DFT results

At the DFT (PBEsol) level, CaAl2Te4 (space group I422) (+3% biaxial strain in the (110) plane) shows an average electron effective mass of 0.29 m_e.
According to hybrid DFT (HSE06), HfCuNi (space group I4mm) has a calculated VBM–CBM gap of 0.00 eV.
At the hybrid DFT (HSE06) level, cubic LaTiO3 shows a calculated VBM–CBM gap of 0.00 eV. When LaTiO3 (orthorhombic perovskite, Pnma) is measured, the band gap is 0.2 eV (Mott gap).
According to hybrid DFT (HSE06), Na2CoS2 (space group Ibam) has a high-frequency dielectric constant ε_∞ of 4.29, a refractive index n of 2.07, a refractive index anisotropy (Δn) of 0.303, a below-gap reflectance of 0.122 and an electronic contribution to the polarizability of 12.6 Å³ per formula unit.
At the EAM (force field) level, TiCo2Pt (space group P4/mmm) (remark: doubtful: it relaxed to a cell whose proportions differ from the given one's by over 8%) shows a lowest zone-center optical phonon frequency (negative if imaginary) of 140.8 cm-1.
At the DFT (r2SCAN) level, Ti2Nb3Al3 (space group Pmmm) shows an EFG V_zz (Ti) of 2.55 ×10²¹ V/m², a Ti-site field-gradient asymmetry parameter of 0.76, an unsigned quadrupole coupling constant (QCC) of Ti of 15.2 MHz and a highest ν_NQR(Ti) of 3.06 MHz.
At the r2SCAN+U level, Ni2CrV3(PO4)6 (space group P1) shows a bulk modulus B of 153 GPa.
At the r2SCAN+D3(BJ) level, Hf2SnPtSe8 (space group P2/m) shows an avg. distance from Hf to its 6 NNs of 2.674 Å.